[r²SCAN+rVV10] C9H11Cl2NO2 (C2/m, No. 12): unit-cell volume = 928.0 Å³, number of atoms in the cell = 100
[PET-OMat-S+D3(BJ) (machine-learned potential)] SnSiSe4 (P-1, No. 2): volume of the conventional unit cell = 142.5 Å³, number of formula units Z = 1
[r²SCAN-L] thortveitite-type In2Ge2O7 (C2/m): cell volume V (Z = 2) = 288.5 Å³, volume per atom = 13.11 Å³
[EAM (force field)] Ag4Au4Al (Cm, No. 8): cell volume V (Z = 2) = 302.0 Å³
[SevenNet-l3i5+D3(BJ) (machine-learned potential)] Cu2N2C2SO (Pm, No. 6) (remark: doubtful: it relaxed to a cell whose proportions differ from the given one's by over 8%): cell volume = 116.8 Å³, number of formula units Z = 1
[PET-MAD-S 1.6 (machine-learned potential)] BeZnTeS (Cm, No. 8): unit cell volume (Z = 4) = 335.5 Å³, volume per atom = 20.97 Å³
[PET-MAD-S 1.6 (machine-learned potential)] W2AlC (P6_3/mmc, No. 194): unit cell volume (8 atoms) = 106.0 Å³, volume per atom = 13.25 Å³
[r²SCANh] NaCl-type BaTe: unit-cell volume (Z = 4) = 352.0 Å³
[SevenNet-l3i5 (machine-learned potential)] Ba2TaSnO6 (P4/mmm, No. 123): unit cell volume = 154.3 Å³, number of formula units Z = 1
[PET-OMat-S (machine-learned potential)] NbSe4 (P4/mcc, No. 124): unit cell volume (10 atoms) = 228.3 Å³
[r²SCAN+rVV10] PdV2Se4S2 (C2/m, No. 12): conventional cell volume = 347.2 Å³, number of formula units Z = 2
[r²SCAN] Y2CuSi3 (P6/mmm, No. 191): unit cell volume = 224.4 Å³, number of atoms in the cell = 12